Simulation summary

r2SCAN run on In5Ir4Ni (P4/mmm) finished: total DOS at the Fermi energy calculated with SOC = 0.37 per eV per atom
r2SCAN run on GaZn2Ir2 (P4/mbm) finished: total DOS at the Fermi energy calculated with SOC = 0.31 per eV per atom